DFT results

Calculations on ordered ScHf$_{0.5}$Zr$_{2.5}$ [I4mm] with DFT (r2SCAN) yield a log-log slope of magnetic moment versus volume of 5.29 and a bulk modulus of elasticity of 79.0 GPa. Calculations on Ba$_{2}$(ClO$_{2}$)$_{4}$·7H$_{2}$O [C2/c] with hybrid DFT (HSE06) yield a theoretical minimum vertical gap between the valence and conduction bands of 4.46 eV and a theoretical energy gap including spin-orbit interaction of 4.46 eV. With GW (G₀W₀@HSE06), we obtain for Cu2CdSiSeTe3 [Cm] (-1% uniaxial strain along [100]) a theoretical E$_{g}$ (direct) of 1.265 eV. Calculations on a Lu-on-Ga antisite defect ($\mathrm{Lu_{Ga}}$) in Ga$_{5}$Lu$_{3}$O$_{12}$ garnet (lattice site 16a (0 0 0), growth environment most favourable for its incorporation) with r2SCAN with HSE06 band edges (remark: further charges may be stable) yield an E$_{f}$(q = 0, E$_{F}$ = E$_{VBM}$) of 0.69 eV. With DFT (r2SCAN), we obtain for the Ba-La-Ni compound BaLa$_{2}$Ni [R3m] a bare Drude plasma energy of 1.84 eV, a smallest principal value of unscreened ħω_p of 1.64 eV, a lowest volume plasmon energy E$_{p}$ of 9.01 eV, a LSPR quality factor −ε′/ε″ (λ = 633 nm) of 0.34, a solar absorptivity of the opaque material of 42 % and a visible light transmittance of a 10 nm film of 35 %. Calculations on Sn$_{2}$SiF$_{8}$ [C2/m] with r2SCAN+rVV10 yield an energy above the ground-state hull of 25 meV per atom, a cohesive energy of 4.60 eV per atom, a calculated density of 4.18 g/cc and a formation energy per atom including spin-orbit coupling of -2.883 eV per atom. With SevenNet-l3i5 (machine-learned potential), we obtain for Al$_{4}$InN$_{2}$P$_{3}$ [R3m] (ε$_{biax}$ = +3% in the (10$\bar{1}$0) plane, all other strains zero) a strain energy E$_{s}$ of 18.38 meV per atom and an avg. in-plane stress (+ = tension) of 5.361 GPa. Calculations on BaFe$_{2}$Si$_{2}$ (barium iron silicide) [I4/mmm] with DFT (r2SCAN) yield a V$_{zz}$(Si) of 4.89 ×10²¹ V/m² and an asymmetry parameter of the electric field gradient at Si of 0.00. Calculations on C$_{20}$H$_{13}$BrO$_{5}$ [P$\bar{1}$] with hybrid DFT (HSE06) yield a theoretical minimum vertical gap between the valence and conduction bands of 2.28 eV and a theoretical energy gap including spin-orbit interaction of 2.21 eV. With r2SCAN+SOC, we obtain for holes in Ba$_{2}$AuAs (barium gold arsenide) [Fm$\bar{3}$m] (remark: The undoped crystal's own electrons and holes change the coefficient by 10 μV/K or more up to 10¹⁸ per cm³ at 600 K and up to 10¹⁹ at 900 K, and the second set's often at heavier doping and lower temperature too. Those values hang on the gap, and on giving electrons and holes the same relaxation time. r2SCAN usually makes a gap too narrow. HSE06 gives these bands a gap of 0.86 eV) a thermopower at 600 K for a doping level of 1e+18 cm⁻³ of 653 uV/K, a thermopower at 600 K for a doping level of 1e+19 cm⁻³ of 468 uV/K, a thermopower at 600 K for a doping level of 1e+20 cm⁻³ of 279 uV/K and a thermopower at 600 K for a doping level of 1e+21 cm⁻³ of 127 uV/K. With DFT (r2SCAN), we obtain for Ir2Au3 [P-3m1] a net magnetization of 0.00 μB/atom. With r2SCAN+rVV10, we obtain for Rb2BaHgCl6 [P2_1/c, No. 14] an energy above the ground-state hull of 69 meV per atom, a cohesive energy of 3.29 eV per atom, a calculated density of 3.75 g/cc and a formation energy per atom including spin-orbit coupling of -2.034 eV per atom. With r2SCAN+rVV10, we obtain for the Ba-Ca-Zn-Bi compound BaCaZnBi$_{2}$ [Cmc2$_{1}$] a stiffness coefficient c$_{44}$ of 14.0 GPa, a stiffness coefficient c$_{55}$ of 24.1 GPa and a stiffness coefficient c$_{66}$ of 38.3 GPa. With DFT (r2SCAN), we obtain for ZnO(000$\bar{1}$) covered by TiAl$_{3}$ an interface energy E$_{int}$ of -3.31 J m⁻². Calculations on LaCu4Al [Cmmm] with DFT (r2SCAN) (remark: metallic, and in good metals electrons carry most of the heat) yield a bulk/shear modulus ratio of 2.37, a longitudinal wave speed c$_{L}$ of 4.75 km s⁻¹, a transverse wave speed c$_{T}$ of 2.47 km s⁻¹, a mean sound velocity v$_{m}$ of 2.76 km s⁻¹, a Θ$_{D}$ of 325 K and a minimum lattice contribution to the thermal conductivity of 0.84 W/(m K). Calculations on the neutral In vacancy ($\mathrm{V_{In}}$) (site 1 of 2) in Pd-Au-In compound Pd$_{15}$AuIn$_{4}$ [P4/mmm] (periodic cell with 40 atoms) with DFT (r2SCAN) yield an average outward movement of the atoms coordinating the defect site of -0.052 Å and a largest atomic shift in the host crystal of 0.105 Å. Calculations on the Ca-Zn-Bi compound Ca$_{5}$Zn$_{2}$Bi [I4/mcm] with DFT (r2SCAN) yield a D(E$_{F}$) with spin-orbit interaction of 0.67 per eV per atom. With r2SCAN+rVV10, we obtain for In$_{2}$SiS$_{5}$ [Pc] a net magnetization of 0.00 μB/atom. Calculations on Sr$_{6}$TeSe$_{3}$S$_{2}$ [C2/m] with r2SCAN+rVV10 yield a strontium phonon band centre of 116 cm⁻¹, a tellurium phonon band centre of 106 cm⁻¹, a selenium phonon band centre of 122 cm⁻¹ and a sulfur phonon band centre of 183 cm⁻¹. With r2SCAN+rVV10, we obtain for a tetragonal FePt(001)/face-centered cubic Au(100) junction a separation work of 3.80 J m⁻², a minimum interfacial distance of 2.57 Å and a Φ(FePt) − Φ(Au) of -0.382 eV. Calculations on the Ca-Mg-In compound Ca$_{6}$MgIn [I4/mmm] with DFT (r2SCAN) yield a theoretical E$_{gap}$ of 0.00 eV. Calculations on SnAs2Te4 [R-3m] with r2SCAN shifted to the HSE06 gap+SOC yield a long-wavelength limit of the optical refractive index n$_{∞}$ of 7.77, an electronic dielectric constant of 60.4, a RI at 589 nm of 4.24, a birefringence in the long-wavelength limit of 0.765, a birefringence Δn at 589 nm of 0.503 and an energy at which direct absorption first reaches 1 per micrometre of 0.46 eV. With r2SCAN+U, we obtain for CeNiF$_{6}$ (cerium nickel fluoride) [Fm$\bar{3}$m] an electron DOS mass m$_{de}$ of 39 m0, an effective conduction band density of states (300 K) of 6e+21 cm^-3, an energy distance to the next-lowest conduction band with the same spin orientation of 0.15 eV, an energy of the opposite-spin conduction band minimum above the CBM of 0.09 eV, an effective hole mass of 8.5 m0 and a valence-band density-of-states effective mass of 18 m0. Calculations on the Zr-Ir-Ga compound Zr$_{4}$IrGa [I422] with DFT (PBEsol) yield a density of states within about 0.2 eV of the Fermi energy of 0.915 states/eV per atom, a modulus of rigidity (Hill average) of 39.57 GPa, an isotropic Young's modulus in the Voigt–Reuss–Hill (VRH) scheme of 108.2 GPa, a C$_{11}$ of 195.1 GPa, a C$_{12}$ of 117.5 GPa and a C$_{13}$ of 106.9 GPa.